Simulation summary

Al<sub>3</sub>P<sub>2</sub>As [#156] | GFN1-xTB (tight binding) | volume of the unit cell 128.8 Å³ | number of formula units Z 1
CsCuO [#139] | r²SCAN | unit cell volume 587.5 Å³ | number of atoms in the cell 24 | volume per atom 24.48 Å³
ordered PbBiFeZr<sub>0.5</sub>Ti<sub>0.5</sub>O<sub>6</sub> [#5] | BLYP (remark: not the ground state) | unit-cell volume 617.4 Å³ | number of atoms in the cell 40
Na<sub>3</sub>BrF<sub>2</sub> [#164] | r²SCAN | cell volume V (Z = 1) 98.40 Å³